Simulation summary

## alpha-quartz SiO2 [P3_221, No. 154], F_i-Sn_Si associate
r²SCAN results
remark: Sn_Si–F_i can rearrange into a lower defect; F_i can rearrange into a lower defect
complex binding energy (positive means attraction) for Sn_Si× + F_i× -> (Sn_Si–F_i)×: 0.59 eV

## trigonal NiTcCl6 [P-31m, No. 162]
r²SCAN+U+rVV10 results
ΔHf: -0.96 eV atom⁻¹

## tetragonal PrCuGa3 [I4mm, No. 107]
r²SCAN results
Bader partial charge averaged over Pr sites: 1.47 e
Bader partial charge averaged over Cu sites: -0.60 e
Bader partial charge averaged over Ga sites: -0.29 e

## Zr3Pd4Bi2Sb2 [I-42m], at 300 K
r²SCAN results
cubic force at classical thermal amplitudes (% of harmonic): 16
four-phonon share of heat-carrying phonon scattering in per cent: 3
off-diagonal contribution to lattice thermal conductivity in percent: 2

## C14H10O6S [P21/m]
r²SCAN results
r²SCAN energy gap without spin-orbit interaction: 3.17 eV

## rhombohedral La2Te [R-3m, No. 166]
PBEsol results
G: 15 GPa
elastic modulus: 40 GPa

## monoclinic As2Se3 [P2_1/c, No. 14]
r²SCAN+rVV10 results
E_exf: 19.9 meV/Å²
exfoliation energy E_exf: 104 meV/atom
ionization potential of the 2D sheet: 5.68 eV
monolayer electron affinity: 3.64 eV

## monoclinic Y3Al2Si4 [C2/m, No. 12]
r²SCAN results
ρλ along the worst axis: 23.4 ×10⁻¹⁶ Ω m²